Crystal	Symmetry	Theory	Result
In4GaP4Bi	Imm2	DFT (PBEsol)	bulk elastic modulus 60 GPa
Hf3ZrGa2	Fmm2	DFT (r2SCAN)	elastic tensor component C11 211 GPa; elastic tensor component C12 84.0 GPa; elastic tensor component C13 88.3 GPa; elastic tensor component C22 208 GPa; elastic tensor component C23 72.6 GPa; elastic tensor component C33 190 GPa
monoclinic C₁₁H₈BrN₃O₃	P2₁	r2SCAN+rVV10	hull distance 414 meV per atom; E_coh 4.99 eV atom⁻¹; ρ 1.85 g/cm^3
tetragonal Ba3 Ca2 Sr1	P4/mmm	DFT (r2SCAN)	bulk elastic modulus 10 GPa